VRh (Cmmm), (100) surface, 17.3 Å film by PET-OMat-S (machine-learned potential) → γ_surf 2.60 J/m²
rhombohedral ordered GaGe0.5Si0.5Te(11-20) (R3m) by r2SCAN+rVV10 → γ_surf 0.81 J/m²
hexagonal dysprosium(20-21) (P6_3/mmc) by r2SCAN+rVV10 → γ_surf 1.27 J/m²
tetragonal intermetallic SrAg8Al4(310) (I4/mmm) by r2SCAN meta-GGA → γ_surf 1.06 J/m²
rhombohedral MoZnAs2 (molybdenum zinc arsenide) (R3m), (01-12)-oriented surface by r2SCAN meta-GGA → γ_surf 0.79 J/m²
TaV2W2Si10 (C2), (110) surface by r2SCAN meta-GGA → γ_surf 2.25 J/m²
monoclinic TiGeN2O(010) (Cc), 9.0 Å thick by DFT (PBEsol) → γ_surf 1.40 J/m²
Sr5Mo2N7 (P-1), (010) surface, ending in Sr over N and N by r2SCAN meta-GGA → γ_surf 0.91 J/m²
monoclinic Ge2Si2C(010) (Cm), 3.6 Å thick by HSE06 hybrid DFT (remark: doubtful: it includes the strain energy of another functional's geometry) → γ_surf 0.95 J/m²
monoclinic ordered Sr0.5Ca0.5O2(100) (C2), top layer O, then a half layer of O and SrCa by r2SCAN meta-GGA → γ_surf 1.36 J/m²
orthorhombic LiTaNb2N4 (lithium tantalum niobium nitride) (Pnn2), (103)-oriented surface by r2SCAN meta-GGA → γ_surf 2.42 J/m²
rhombohedral boron monosulfide(11-20) (R3m) by r2SCAN+rVV10 → γ_surf 1.41 J/m²
tetragonal intermetallic TiCu3(104) (P4/nmm) by r2SCAN meta-GGA → γ_surf 1.82 J/m²
tetragonal intermetallic Ag8Ga(110) (I4/mmm), 12.1 Å thick by r2SCAN meta-GGA → γ_surf 1.05 J/m²
triclinic Na2H4Te2O7(010) (P-1), top layer H, then H, O, HO and H by r2SCAN meta-GGA → γ_surf 0.30 J/m²
Zr2Ir3Pt3 (P4mm), (112) surface by r2SCAN meta-GGA → γ_surf 2.56 J/m²